DFT results

Calculations on HfTiN2 (space group Fd-3m) with Eliashberg theory (on r2SCAN's linear response, with PBEsol's spin-orbit correction) yield an intrinsic coherence length ξ0 (r²SCAN, SOC-corrected where applicable) of 39 nm, a λep⟨(ħω)²⟩ in r²SCAN, including any correction for spin–orbit coupling of 1142 meV² and a logarithmic average phonon frequency ω_log in r2SCAN, including any spin-orbit correction of 27.1 meV.

With r2SCAN+rVV10, we obtain for Tl2AgAsCl6 (space group I4/m) a distance to the convex hull of 13 meV atom⁻¹, an atomisation energy per atom of 2.86 eV/atom, a D_calc of 5.14 g/cm³ and a spin-orbit-corrected formation energy per atom of -0.937 eV/atom.

With r²SCAN, we obtain for AlTiSiN(11-20) surface (space group P63mc, hexagonal) (7.1 Å thick layer) (remark: doubtful: a label or description may not fit the structure that was computed) a film thickness (nucleus to nucleus) of 6.384 Å.

Calculations on a tetragonal LuPO4 (100)/rhombohedral CuInO2 (01-12) junction with r2SCAN+rVV10 with HSE06 band edges yield a valence band offset ΔEv (positive if lower in CuInO2) of -2.67 eV and a conduction band offset ΔEc (positive if lower in CuInO2) of 3.94 eV.

With r2SCAN+rVV10, we obtain for tantalum diselenide (space group Pm, monoclinic) an in-plane me* of 1.1 m0, a density of states effective mass for electrons of 3.4 m0, a 300 K effective density of conduction-band states NC of 1.6e+20 cm⁻³, an energy of the next same-spin conduction band above the lowest conduction band of 0.13 eV, an effective mass of holes of 1.3 m0 and a hole eff. mass (in-plane) of 0.96 m0.

Calculations on C8H8Br2N2O3 (space group Cc, monoclinic) with r2SCAN+rVV10 yield an effective mass of electrons at an angle of 9° to [10−1] of 6.1 m0 and an effective mass of electrons at an angle of 13° to [101] of 26 m0.

With r²SCAN, we obtain for Hf4CoCu3 (space group Pmm2) a V/N of 16.6 Å³ per atom.

With r2SCAN+rVV10, we obtain for Cs2MnSiSe4 (space group Fddd, orthorhombic) an electron band mass of 1.70 m0.

Calculations on Ta4FeNi (space group I422, tetragonal) with r²SCAN yield a L* of 81, a CIE 1976 a* coordinate of 0.00, a color parameter b* of 1 and a chroma C* of 1.

With r²SCAN, we obtain for PdAg (space group P-6m2, hexagonal) a real permittivity ε′ at 633 nm of -5.6 and an imaginary part of the dielectric function at 633 nm of 15.

With r²SCAN, we obtain for ZrTa2Nb (space group P4/mmm) an average QTAIM charge of Zr of 0.91 e, an average QTAIM charge of Ta of -0.47 e and an average QTAIM charge of Nb of 0.03 e.

Calculations on Cs2Au2CdBi2 (space group C2/m) (start: HSE06) with G₀W₀@HSE06 yield a minimum direct G0W0 band gap (HSE06 starting point) of 2.46 eV and a difference between the lowest direct and fundamental band gaps (E_dir − Eg) from G₀W₀ on top of HSE06 of 0.28 eV.